DFT results

r2SCAN+rVV10 with HSE06 band edges run on GeSb4S7 (P2_1/m), Ga substitutional on Ge, under the most favorable growth conditions for the defect (remark: further charges may be stable) finished: ΔH_f (E_F = E_VBM + E_g/2) = 0.95 eV
r2SCAN run on La2PdInO6 (P21/c), neutral O vacancy, site 4e at 0.25 0.69 0.45, O-rich finished: E_f = 2.8 eV